Computed values

Crystal	Method	Remark	Allen–Feldman thermal conductivity κ$_{AF}$ at 300 K [W/mK]	Thermal diffusivity α at 300 K [mm²/s]
amorphous Al71P29 oxide	r²SCAN+rVV10	a learned potential made the glass; this method failed its lab check; its conductivities tend to be low	1.08	0.500
melt-quenched amorphous SnO$_2$-SiO$_2$-Ga$_2$O$_3$ (30 mol% SiO$_2$ and 11.1 mol% Ga$_2$O$_3$, balance SnO$_2$)	r²SCAN+rVV10	a learned potential made the glass; this method failed its lab check; its conductivities tend to be low	0.678	0.298
melt-quenched amorphous TiO$_2$-ZnO-Nb$_2$O$_5$ (37.6 mol% ZnO and 10.5 mol% Nb$_2$O$_5$, balance TiO$_2$)	r²SCAN+rVV10	a learned potential made the glass; this method failed its lab check; its conductivities tend to be low	1.00	0.383
amorphous C58H32B10 at 2.536 g/cm³	r²SCAN+rVV10	a learned potential made the glass; the glass is under strong stress; this method failed its lab check; its conductivities tend to be low	1.69	0.808
melt-quenched amorphous Zn$_{0.43}$Sn$_{0.37}$In$_{0.2}$O$_{1.47}$	r²SCAN+rVV10	a learned potential made the glass; this method failed its lab check; its conductivities tend to be low	0.805	0.309
melt-quenched amorphous Si$_{0.14}$C$_{0.65}$H$_{0.21}$ (density 1.864 g/cm³)	r²SCAN+rVV10	a learned potential made the glass; this method failed its lab check; its conductivities tend to be low	0.858	0.534
melt-quenched amorphous PbO-doped GeO$_2$ (22 mol% PbO)	r²SCAN+rVV10	a learned potential made the glass; this method failed its lab check; its conductivities tend to be low	0.447	0.231
amorphous Hf66Ta21Si13 oxide	r²SCAN+rVV10	a learned potential made the glass; this method failed its lab check; its conductivities tend to be low	0.711	0.304
amorphous La60Ta40 oxide	r²SCAN+rVV10	a learned potential made the glass; this method failed its lab check; its conductivities tend to be low	0.674	0.312
melt-quenched amorphous Si$_{0.67}$Zr$_{0.17}$Al$_{0.09}$Mg$_{0.07}$O$_{1.19}$N$_{0.46}$	r²SCAN+rVV10	a learned potential made the glass; this method failed its lab check; its conductivities tend to be low	0.940	0.453
amorphous Sb34Ge18Se25Te23	r²SCAN+rVV10	a learned potential made the glass; this method failed its lab check; its conductivities tend to be low	0.160	0.124
melt-quenched amorphous Y$_2$O$_3$-ZrO$_2$-HfO$_2$ (26.4 mol% HfO$_2$ and 25.8 mol% Y$_2$O$_3$, balance ZrO$_2$)	r²SCAN+rVV10	a learned potential made the glass; this method failed its lab check; its conductivities tend to be low	0.915	0.374
amorphous In13Ge10Se61Te16	r²SCAN+rVV10	a learned potential made the glass; this method failed its lab check; its conductivities tend to be low	0.144	0.111
melt-quenched amorphous ZrO$_2$-TiO$_2$-HfO$_2$ (25 mol% TiO$_2$ and 20 mol% HfO$_2$, balance ZrO$_2$)	r²SCAN+rVV10	a learned potential made the glass; this method failed its lab check; its conductivities tend to be low	1.01	0.391
melt-quenched amorphous HfO$_2$-SrO-ZrO$_2$ (19 mol% SrO and 11 mol% ZrO$_2$, balance HfO$_2$)	r²SCAN+rVV10	a learned potential made the glass; this method failed its lab check; its conductivities tend to be low	0.752	0.319
melt-quenched amorphous Al$_2$O$_3$-HfO$_2$ (33.3 mol% Al$_2$O$_3$, balance HfO$_2$)	r²SCAN+rVV10	a learned potential made the glass; this method failed its lab check; its conductivities tend to be low	0.910	0.357
melt-quenched amorphous ZrO$_2$-HfO$_2$-Y$_2$O$_3$-TiO$_2$ (30.2 mol% HfO$_2$, 21.2 mol% TiO$_2$ and 11.7 mol% Y$_2$O$_3$, balance ZrO$_2$)	r²SCAN+rVV10	a learned potential made the glass; this method failed its lab check; its conductivities tend to be low	0.922	0.365
melt-quenched amorphous TiO$_2$-Bi$_2$O$_3$-Nb$_2$O$_5$ (26.5 mol% Bi$_2$O$_3$ and 6 mol% Nb$_2$O$_5$, balance TiO$_2$)	r²SCAN+rVV10	a learned potential made the glass; this method failed its lab check; its conductivities tend to be low	0.786	0.330
melt-quenched amorphous Si$_{0.66}$Ca$_{0.34}$O$_{1.23}$N$_{0.29}$	r²SCAN+rVV10	a learned potential made the glass; this method failed its lab check; its conductivities tend to be low	0.880	0.434
melt-quenched amorphous S$_{49}$Sb$_{26}$Se$_{13}$Ge$_{12}$	r²SCAN+rVV10	a learned potential made the glass; this method failed its lab check; its conductivities tend to be low	0.169	0.127
melt-quenched amorphous Zn$_{0.78}$In$_{0.14}$Sn$_{0.08}$O$_{1.15}$	r²SCAN+rVV10	a learned potential made the glass; this method failed its lab check; its conductivities tend to be low	0.779	0.291
amorphous As30Ge24Te26Se20	r²SCAN+rVV10	a learned potential made the glass; this method failed its lab check; its conductivities tend to be low	0.146	0.111
melt-quenched amorphous SiO$_2$-K$_2$O-Na$_2$O (19.5 mol% K$_2$O and 10.4 mol% Na$_2$O, balance SiO$_2$)	r²SCAN+rVV10	a learned potential made the glass; the cells have voids; this method failed its lab check; its conductivities tend to be low	0.597	0.327
melt-quenched amorphous Si$_{0.6}$C$_{0.27}$N$_{0.13}$ (density 2.200 g/cm³)	r²SCAN+rVV10	a learned potential made the glass; this method failed its lab check; its conductivities tend to be low	0.757	0.455
amorphous Si41Al30La29 oxynitride with 32% N	r²SCAN+rVV10	a learned potential made the glass; this method failed its lab check; its conductivities tend to be low	0.797	0.391
melt-quenched amorphous Se$_{60}$Ge$_{24}$S$_{16}$	r²SCAN+rVV10	a learned potential made the glass; this method failed its lab check; its conductivities tend to be low	0.132	0.105
melt-quenched amorphous In$_{0.56}$Ga$_{0.24}$Zn$_{0.2}$O$_{1.4}$	r²SCAN+rVV10	a learned potential made the glass; this method failed its lab check; its conductivities tend to be low	0.781	0.309
melt-quenched amorphous Hf$_{0.89}$Al$_{0.11}$O$_{0.91}$N$_{0.69}$	r²SCAN+rVV10	a learned potential made the glass; this method failed its lab check; its conductivities tend to be low	0.788	0.323
amorphous Zr36Al26La26Ti12 oxide	r²SCAN+rVV10	a learned potential made the glass; this method failed its lab check; its conductivities tend to be low	0.887	0.377